Pt7InAs2 in No. 139 by r2SCAN -> reflectance (450 nm) 56 %, reflectance (550 nm) 59 %, reflectance (633 nm) 61 %, reflectance (650 nm) 62 %
MgPt2Al2 in Pmmn by r2SCAN -> reflectance (450 nm) 48 %, reflectance (550 nm) 63 %, reflectance (633 nm) 70 %, reflectance (650 nm) 71 %
Sc3Ag2Ga in P4/mmm by r2SCAN -> reflectance (450 nm) 42 %, reflectance (550 nm) 46 %, reflectance (633 nm) 53 %, reflectance (650 nm) 55 %
La4GeAs2 in I-42d by r2SCAN+rVV10 -> reflectance (450 nm) 39 %, reflectance (550 nm) 32 %, reflectance (633 nm) 34 %, reflectance (650 nm) 37 %
TiTa2C2 in No. 15 by r2SCAN -> reflectance (450 nm) 45 %, reflectance (550 nm) 51 %, reflectance (633 nm) 50 %, reflectance (650 nm) 50 %
Y3Mg2Rh3Zn in Amm2 by r2SCAN -> reflectance (450 nm) 57 %, reflectance (550 nm) 55 %, reflectance (633 nm) 55 %, reflectance (650 nm) 57 %
CaLaMg2Au4 in No. 166 by r2SCAN -> reflectance (450 nm) 54 %, reflectance (550 nm) 59 %, reflectance (633 nm) 63 %, reflectance (650 nm) 64 %
MgRhPdZn in F-43m by r2SCAN -> reflectance (450 nm) 50 %, reflectance (550 nm) 56 %, reflectance (633 nm) 56 %, reflectance (650 nm) 57 %